First-principles data

1. 2H-Ag, ε_biax = +0.5% in the (0001) plane: PET-MAD-S 1.6 (machine-learned potential) strain energy Es 0.418 meV/atom, direction-averaged in-plane stress σip (positive for tension) 0.755 GPa
2. Sr3Ca3P2Cl6 (space group I213): r2SCAN heat of formation -2.33 eV/atom
3. GaAl2PAs2 (space group No. 156), (11-20) facet, film thickness 7.9 Å: r2SCAN+D3(BJ) (remark: doubtful: it includes the strain energy of another functional's geometry) surface formation energy 0.99 J/m2
4. CuScHfS4 (space group No. 156): HSE06 calculated lowest direct bandgap 0.98 eV
5. CuSi2P3 (space group No. 36): r2SCAN+rVV10 maximum eigenvalue of the hole effective-mass tensor 1.42 mₑ, splitting between the top two valence bands at the VBM 0.03 eV, minimum energy separation to the next conduction band for states near the CBM 0.00 eV, smallest energy separation to the next band among states near the valence band maximum 0.00 eV, average effective mass of the heavier carrier 0.68 mₑ, e–h directional contrast 3.1
6. Ag5Pb2O6 (space group No. 162), Pb-site Bi, on 1 of 4 sublattice sites: PBE density of states within about 0.4 eV of the Fermi energy 0.079 states/eV per atom
7. Ca3Fe2O5Br2 (space group No. 139), bands: r2scan: constrained RPA (on r2SCAN's bands without spin) partially screened Coulomb interaction U of the frontier d bands (cRPA) 4.0 eV, constrained-RPA Hund's rule coupling in the frontier d manifold 0.44 eV, U/W for the frontier d manifold in the constrained random-phase approximation 0.73, ratio (cost of electron transfer between two ions)/(orbital broadening by hopping) 1.54
8. KTaH6 (space group No. 115), spin polarisation off: PBE V/N 11.1 Å³ per atom
9. La2Ni4Ge3P (space group P4mm): r2SCAN net magnetic moment μ 0.00 μB per atom
10. Cu3MnO6 (space group No. 164): r2SCAN+U net magnetic moment μ 0.40 μB per atom
11. Be3CdS2Se2 (space group No. 160): PBEsol mh* (harmonic average over directions) 0.474 mₑ
12. InSiH2Cl (space group P21/m): HSE06 calculated VBM–CBM gap 2.54 eV